Computed values

r²SCAN gives the (0001) surface of Rh2Au3Zn4 (P-3m1) (8.2 Å film) a surface energy γ of 1.14 J m⁻².

r²SCAN gives the (11-20) surface of V3Ru4Zn (R-3m) (10.5 Å film) a surface energy γ of 2.66 J m⁻².

r²SCAN predicts that the Al2 N2 Ti3 V1(10-10) surface (No. 156) has a surface energy γ of 1.85 J m⁻².

r²SCAN gives the Ba5 O6 Sr1(131) surface (No. 12) (Ba5 O6 Sr1 termination above Ba5 O6 Sr1) a surface energy γ of 0.42 J m⁻².

r2SCAN+rVV10 gives the (001) surface of Rb2Hg3Sn2S8 (P21/c) a surface energy γ of 0.24 J m⁻².

r²SCAN gives the Mn3 Ni1 Sc2(01-12) surface (No. 166) a surface energy γ of 1.77 J m⁻².

r²SCAN predicts that the (20-25) surface of Cr4Ga (R-3m) has a surface energy γ of 2.09 J m⁻².

r²SCAN gives the (021) surface of Hf3PdC (Cmcm) a surface energy γ of 2.24 J m⁻².